Computed values

Within r2SCAN, Sb3AsTe3 (R3m) is found to have a total spin moment of 0.00 μB/formula unit. Within r2SCAN, Zn2Rh4FeTi (P4/mmm) is found to have a total spin moment of 4.35 μB/formula unit. Al6Sr5 (P-6m2) was studied in r2SCAN, where its total spin moment equals 0.00 μB/formula unit. LaC9 (P-3m1) was studied in r2SCAN+D4, where its total spin moment equals 0.00 μB/formula unit. RbIn (R-3m) was studied in r2SCAN+rVV10, where its total spin moment equals 0.00 μB/formula unit. GaMn3N (Pm-3m) was studied in PBEsol, where its total spin moment equals 2.82 μB/formula unit. Within r2SCAN, TiFeOs2Al2 (Cmmm) is found to have a total spin moment of 0.00 μB/formula unit. Within r2SCAN+U+rVV10, Mo2Ni5TeO14 (R3) (remark: the magnetic order is undecided) is found to have a total spin moment of 2.00 μB/formula unit.